r²SCAN+U shifted to the HSE06 gap predicts that tetragonal gadolinium chromate(V) [I4₁22, no. 98] has an ordinary refractive index at 589 nm of 2.51 and a refractive index along the c axis at 589 nm of 2.65.
r²SCAN+rVV10 shifted to the HSE06 gap gives monoclinic BiLaRb₂Te₄ [P2/m, no. 10] a refractive index approximately perpendicular to (001) at a wavelength of 589 nm of 2.93, a refractive index at 589 nm for light polarized at 5° to a of 3.40 and a refractive index n along [010] at λ = 589 nm of 3.58.
r²SCAN+rVV10 shifted to the HSE06 gap gives triclinic C₂H₁₂F₆N₆Zr [P1̄, no. 2] a refractive index at 589 nm for light polarized at 59° to a of 1.46, a principal refractive index at 589 nm (35° from b) of 1.60 and a 589 nm refractive index for polarization 33° off the c-axis of 1.61.
r²SCAN+rVV10 shifted to the HSE06 gap predicts that HoPSe4 [P-1] has a 589 nm refractive index for polarization 21° off the c-axis of 2.63, a principal refractive index at 589 nm (16° from b) of 2.77 and a n (λ = 589 nm, E nearly ⊥ bc) of 2.90.
r²SCAN shifted to the HSE06 gap predicts that monoclinic TmNa₂SbS₄ [P2/m, no. 10] has a refractive index approximately perpendicular to (001) at a wavelength of 589 nm of 2.66, a refractive index n along [010] at λ = 589 nm of 3.02 and a refractive index at 589 nm for light polarized at 5° to a of 3.08.
r²SCAN+rVV10 shifted to the HSE06 gap gives monoclinic ReBrCl₆ [C2/c, no. 15] a principal refractive index at 589 nm approximately along b* of 2.17, a refractive index at 589 nm for light polarized at 32° to a of 2.51 and a 589 nm refractive index for polarization 51° off the c-axis of 3.79.
r²SCAN shifted to the HSE06 gap gives Na4BaO3 [Cc] a refractive index at 589 nm for light polarized at 6° to a of 1.78, a refractive index n along [010] at λ = 589 nm of 1.78 and a refractive index approximately perpendicular to (001) at a wavelength of 589 nm of 1.83.
r²SCAN shifted to the HSE06 gap predicts that BiTiNbO6 [P-31c] has an ordinary refractive index at 589 nm of 2.51 and a refractive index along the c axis at 589 nm of 2.46.
r²SCAN shifted to the HSE06 gap gives wurtz-kesterite ZnLi₂GeSe₄ a refractive index along c* at a wavelength of 589 nm of 2.45, an a-axis refractive index at 589 nm of 2.49 and a refractive index n along [010] at λ = 589 nm of 2.50.
r²SCAN shifted to the HSE06 gap gives orthorhombic barium zincate [Pnma, no. 62] an a-axis refractive index at 589 nm of 1.97, a refractive index n along [010] at λ = 589 nm of 2.00 and a refractive index along the c axis at 589 nm of 1.96.
r²SCAN shifted to the HSE06 gap predicts that rhombohedral Sc₃AgCs₂F₁₂ [R3̄m, no. 166] has an ordinary refractive index at 589 nm of 1.48 and a refractive index along the c axis at 589 nm of 1.53.
r²SCAN+rVV10 shifted to the HSE06 gap gives SrAgCrTe3 [P21/m] a 589 nm refractive index for polarization 17° off the c-axis of 3.12, a refractive index n along [010] at λ = 589 nm of 3.21 and a refractive index at 589 nm for light polarized at 32° to a of 3.65.